formula; symmetry; theory; result
MoNbSe4; #51; rVV10; cell volume V (12 atoms) 264.8 Å³
Cs3PdBr5; #127; r2SCAN+rVV10; "cell volume V 693.5 Å³; number of atoms in the cell 18"
PtPbBi; P2/m; r2SCAN meta-GGA; "cell volume V 160.6 Å³; number of formula units Z 2"
ThP2S6; P42/m; r2SCAN+rVV10; cell volume V (18 atoms) 470.7 Å³